Holes in tetragonal Na3PS4 (P-421c) was studied in r2SCAN + spin-orbit coupling, where its thermoelectric power at room temperature and a carrier density of 1e+18 cm⁻³ equals 601 uV/K, its thermoelectric power at room temperature and a carrier density of 1e+19 cm⁻³ equals 404 uV/K, its thermoelectric power at room temperature and a carrier density of 1e+20 cm⁻³ equals 221 uV/K and its thermoelectric power at room temperature and a carrier density of 1e+21 cm⁻³ equals 86 uV/K.
Electrons in CaAl4O7 (C2/c) was studied in HSE06 + spin-orbit coupling, where its thermoelectric power at room temperature and a carrier density of 1e+18 cm⁻³ equals -392 uV/K, its thermoelectric power at room temperature and a carrier density of 1e+19 cm⁻³ equals -202 uV/K and its thermoelectric power at room temperature and a carrier density of 1e+20 cm⁻³ equals -62 uV/K.
Within r2SCAN + spin-orbit coupling, electrons in the conduction band of SrZrO3 (Pnma, No. 62) is found to have a thermoelectric power at room temperature and a carrier density of 1e+18 cm⁻³ of -506 uV/K, a thermoelectric power at room temperature and a carrier density of 1e+19 cm⁻³ of -315 uV/K, a thermoelectric power at room temperature and a carrier density of 1e+20 cm⁻³ of -162 uV/K and a thermoelectric power at room temperature and a carrier density of 1e+21 cm⁻³ of -66 uV/K.
Electrons in BaTiGeO5 (C2/c) was studied in HSE06 + spin-orbit coupling, where its thermoelectric power at room temperature and a carrier density of 1e+18 cm⁻³ equals -562 uV/K, its thermoelectric power at room temperature and a carrier density of 1e+19 cm⁻³ equals -367 uV/K, its thermoelectric power at room temperature and a carrier density of 1e+20 cm⁻³ equals -196 uV/K and its thermoelectric power at room temperature and a carrier density of 1e+21 cm⁻³ equals -81 uV/K.
Within r2SCAN + spin-orbit coupling, holes in the valence band of Rb2TiSi3O9 (P63/m, No. 176) is found to have a thermoelectric power at room temperature and a carrier density of 1e+18 cm⁻³ of 751 uV/K, a thermoelectric power at room temperature and a carrier density of 1e+19 cm⁻³ of 553 uV/K, a thermoelectric power at room temperature and a carrier density of 1e+20 cm⁻³ of 355 uV/K and a thermoelectric power at room temperature and a carrier density of 1e+21 cm⁻³ of 167 uV/K.
Within hybrid DFT (HSE06), electrons in the conduction band of HoPO4 (I41/amd, No. 141) is found to have a thermoelectric power at room temperature and a carrier density of 1e+18 cm⁻³ of -649 uV/K, a thermoelectric power at room temperature and a carrier density of 1e+19 cm⁻³ of -452 uV/K, a thermoelectric power at room temperature and a carrier density of 1e+20 cm⁻³ of -264 uV/K and a thermoelectric power at room temperature and a carrier density of 1e+21 cm⁻³ of -103 uV/K.
Within r2SCAN + spin-orbit coupling, holes in the valence band of Rb2GeS3 (C2/m, No. 12) is found to have a thermoelectric power at room temperature and a carrier density of 1e+18 cm⁻³ of 644 uV/K, a thermoelectric power at room temperature and a carrier density of 1e+19 cm⁻³ of 447 uV/K, a thermoelectric power at room temperature and a carrier density of 1e+20 cm⁻³ of 259 uV/K and a thermoelectric power at room temperature and a carrier density of 1e+21 cm⁻³ of 109 uV/K.
Within r2SCAN + spin-orbit coupling, holes in the valence band of LaBiO2Te (I4mm, No. 107) (remark: The undoped crystal's own electrons and holes change the coefficient by 10 μV/K or more up to 10¹⁸ per cm³ at 600 K and up to 10¹⁹ at 900 K, and the second set's often at heavier doping and lower temperature too. Those values hang on the gap, and on giving electrons and holes the same relaxation time. r2SCAN usually makes a gap too narrow. HSE06 gives these bands a gap of 1.01 eV) is found to have a thermoelectric power at room temperature and a carrier density of 1e+18 cm⁻³ of 665 uV/K, a thermoelectric power at room temperature and a carrier density of 1e+19 cm⁻³ of 468 uV/K, a thermoelectric power at room temperature and a carrier density of 1e+20 cm⁻³ of 281 uV/K and a thermoelectric power at room temperature and a carrier density of 1e+21 cm⁻³ of 107 uV/K.
Within r2SCAN + spin-orbit coupling, holes in the valence band of β-TeO2 is found to have a thermoelectric power at room temperature and a carrier density of 1e+18 cm⁻³ of 514 uV/K, a thermoelectric power at room temperature and a carrier density of 1e+19 cm⁻³ of 317 uV/K, a thermoelectric power at room temperature and a carrier density of 1e+20 cm⁻³ of 138 uV/K and a thermoelectric power at room temperature and a carrier density of 1e+21 cm⁻³ of 35 uV/K.
Holes in the valence band of MgZnSnSe4 (I-4, No. 82) was studied in HSE06 + spin-orbit coupling, where its thermoelectric power at room temperature and a carrier density of 1e+18 cm⁻³ equals 489 uV/K, its thermoelectric power at room temperature and a carrier density of 1e+19 cm⁻³ equals 302 uV/K, its thermoelectric power at room temperature and a carrier density of 1e+20 cm⁻³ equals 157 uV/K and its thermoelectric power at room temperature and a carrier density of 1e+21 cm⁻³ equals 60 uV/K.
Within r2SCAN + spin-orbit coupling, holes in the valence band of Zr2Ni2AlSb (I-42d, No. 122) (remark: The undoped crystal's own electrons and holes change the coefficient by 10 μV/K or more up to 10¹⁹ per cm³ at 600 K and up to 10²⁰ at 900 K, and the second set's often at heavier doping and lower temperature too. Those values, of which some even have their sign reversed, hang on the gap, and on giving electrons and holes the same relaxation time. HSE06 gives these bands a gap of 0.71 eV) is found to have a thermoelectric power at room temperature and a carrier density of 1e+18 cm⁻³ of 691 uV/K, a thermoelectric power at room temperature and a carrier density of 1e+19 cm⁻³ of 493 uV/K, a thermoelectric power at room temperature and a carrier density of 1e+20 cm⁻³ of 301 uV/K and a thermoelectric power at room temperature and a carrier density of 1e+21 cm⁻³ of 135 uV/K.
Within HSE06 + spin-orbit coupling, electrons in the conduction band of pyrochlore Ca2Ta2O7 is found to have a thermoelectric power at room temperature and a carrier density of 1e+18 cm⁻³ of -534 uV/K, a thermoelectric power at room temperature and a carrier density of 1e+19 cm⁻³ of -338 uV/K, a thermoelectric power at room temperature and a carrier density of 1e+20 cm⁻³ of -164 uV/K and a thermoelectric power at room temperature and a carrier density of 1e+21 cm⁻³ of -73 uV/K.
Electrons in the conduction band of MoO2F2 (Cmcm, No. 63) was studied in HSE06 + spin-orbit coupling, where its thermoelectric power at room temperature and a carrier density of 1e+18 cm⁻³ equals -600 uV/K, its thermoelectric power at room temperature and a carrier density of 1e+19 cm⁻³ equals -402 uV/K, its thermoelectric power at room temperature and a carrier density of 1e+20 cm⁻³ equals -205 uV/K and its thermoelectric power at room temperature and a carrier density of 1e+21 cm⁻³ equals -66 uV/K.
Within HSE06 + spin-orbit coupling, electrons in the conduction band of columbite-type ZnV2O6 is found to have a thermoelectric power at room temperature and a carrier density of 1e+18 cm⁻³ of -668 uV/K, a thermoelectric power at room temperature and a carrier density of 1e+19 cm⁻³ of -470 uV/K, a thermoelectric power at room temperature and a carrier density of 1e+20 cm⁻³ of -275 uV/K and a thermoelectric power at room temperature and a carrier density of 1e+21 cm⁻³ of -110 uV/K.
Electrons in InOCl (Pmmn) was studied in r2SCAN + spin-orbit coupling, where its thermoelectric power at room temperature and a carrier density of 1e+18 cm⁻³ equals -359 uV/K, its thermoelectric power at room temperature and a carrier density of 1e+19 cm⁻³ equals -174 uV/K and its thermoelectric power at room temperature and a carrier density of 1e+20 cm⁻³ equals -50 uV/K.
Holes in the valence band of Rb6Si2O7 (P21/c, No. 14) was studied in r2SCAN + spin-orbit coupling (remark: The holes are so heavy that they may hop rather than move in bands, which the calculation assumes), where its thermoelectric power at room temperature and a carrier density of 1e+18 cm⁻³ equals 674 uV/K, its thermoelectric power at room temperature and a carrier density of 1e+19 cm⁻³ equals 476 uV/K, its thermoelectric power at room temperature and a carrier density of 1e+20 cm⁻³ equals 280 uV/K and its thermoelectric power at room temperature and a carrier density of 1e+21 cm⁻³ equals 96 uV/K.